DFT results

Within ensemble Monte Carlo (on r2SCAN's valleys corrected by HSE06), SrZn₂O₃ in Immm, No. 71 is found to have an electron mobility along the field by Monte Carlo of 140 cm²/(V s), a mean energy of electrons at 100 kV/cm of 0.052 eV, a mean velocity of electrons over their first 50 nm at 100 kV/cm of 0.89 10⁷ cm/s and a drift velocity of electrons at 100 kV/cm of 0.93 10⁷ cm/s. SiSe₂ in I4̄2d, No. 122 (bands: hse06, direction: fastest, kelvin: 300, field: 100, length: 50) was studied in ensemble Monte Carlo (on r2SCAN's valleys corrected by HSE06) (remark: with couplings borrowed from higher states), where its electron mobility along the field by Monte Carlo equals 70 cm²/(V s).